Simulation summary

C₁₃H₅F₅O₂ (P2₁) by r²SCAN+rVV10 → stiffness coefficient c11 24.6 GPa, stiffness coefficient c12 9.4 GPa, stiffness coefficient c13 7.6 GPa, stiffness coefficient c22 17.7 GPa, stiffness coefficient c23 12.4 GPa, stiffness coefficient c33 17.1 GPa
Rh-Ag-Zn compound Rh₅AgZn₆ (Immm) by DFT (r2SCAN) → stiffness coefficient c44 103 GPa, stiffness coefficient c55 47.6 GPa, stiffness coefficient c66 102 GPa
Nb₂O₁₂P₃ (C2/c) by DFT (r2SCAN) → stiffness coefficient c46 -9.3 GPa
Ba-Ca-Ag-Bi compound BaCaAg₂Bi₂ (P3̄m1) by r²SCAN+rVV10 → stiffness coefficient c11 106 GPa, stiffness coefficient c12 37.3 GPa, stiffness coefficient c13 22.9 GPa, stiffness coefficient c33 50.7 GPa, stiffness coefficient c44 25.4 GPa, stiffness coefficient c14 11.8 GPa